Calculated properties

r2SCAN+rVV10 shifted to the HSE06 gap predicts that Cs2CaI3Br (space group Immm) has a refractive index at long wavelengths of 1.77, an electronic permittivity of 3.13, a refractive index at 589 nm of 1.81, a birefringence at long wavelengths of 0.024, a birefringence at 589 nm of 0.028 and a Abbe number of 27.
r2SCAN gives Ba2AuInO4 (space group P4/mmm) a bulk over shear modulus of 4.36, a longitudinal sound speed of 4.11 km/s, a transverse sound speed of 1.72 km/s, a mean sound speed of 1.95 km/s, a Debye temperature of 219 K and a minimum lattice thermal conductivity of 0.60 W/(m K).
r2SCAN+rVV10 predicts that BaSrAuN (space group Cmcm) has a gap slope with pressure of -9.1 meV/GPa, a calculated gap slope with log volume of 0.44 eV, a calculated least direct gap slope with log volume of 0.51 eV and a hydrostatic bulk modulus of 48.7 GPa.
r2SCAN gives Y4FeGa12 (space group Im-3m) a site moments (Fe) of 2.38 μB.